## CrSiO4(TeO3) [R3]
r2SCAN+rVV10 results
unit-cell volume (hexagonal axes): 478.5 Å³
number of formula units Z: 3

## InAlN2 [P3m1]
GGA-PBEsol results
unit cell volume (8 atoms): 103.3 Å³